First-principles data

compound  functional  remark  cell volume [Å³]  number of formula units Z
fct PtCo  PBEsol  not the ground state; doubtful: the run may have ended in a false, metastable or unconverged electronic or spin state  25.74  1